{"compound": "Pb3Zr5Se", "space_group": "P63/mcm, No. 193", "method": "a learned potential, harmonic, at constant volume, on a structure that the potential relaxed and DFT didn't", "harmonic heat capacity at 298 K by a learned potential [J/(mol K)]": 215.1}
{"compound": "TiRu", "space_group": "R-3m", "method": "PET-OMAD-S (machine-learned potential)", "average linear thermal expansion coefficient at 300 K [10⁻⁶/K]": 7.693, "Grüneisen parameter at 300 K": 1.772, "constant-pressure heat capacity at 300 K [J/(mol K)]": 46.16, "standard entropy at 298.15 K [J/(mol K)]": 53.66}
{"compound": "D022 Pd3Nb", "space_group": "I4/mmm, No. 139", "method": "PET-OMAD-S (machine-learned potential)", "lowest optical-branch frequency at the BZ center (negative for an imaginary mode) [cm⁻¹]": 146.2, "average linear thermal expansion coefficient at 300 K [10⁻⁶/K]": 10.55, "linear thermal expansivity normal to the c-axis at 300 K [10⁻⁶/K]": 8.866, "α_c at 300 K [10⁻⁶/K]": 13.91, "Grüneisen parameter at 300 K": 2.500, "constant-pressure heat capacity at 300 K [J/(mol K)]": 97.48}
{"compound": "MgLi2H4", "space_group": "I4/mmm, No. 139", "method": "a learned potential, harmonic, on a structure that the potential relaxed and DFT didn't", "upper-to-lower edge frequency ratio of the lowest phonon band gap (machine-learning potential, 1 if no gap)": 1, "ZPE (MLIP) [meV/atom]": 123.8, "vibrational entropy at 298 K by a learned potential [J/(mol K)]": 72.8}